| crystal | space group | method | K$_0$ [GPa] |
|---|---|---|---|
| ZrHf$_2$Ru | P4mm, #99 | PET-OMAD-S (machine-learned potential) | 119 |
| mullite-type Bi$_2$Fe$_2$Ga$_2$O$_9$ | - | r2SCAN+U | 95 |
| CrBON | Pmc2$_1$, #26 | DFT (r2SCAN) | 188 |
| Cu$_2$ZnSiTe$_3$S | Cm, #8 | r2SCAN+rVV10 | 66 |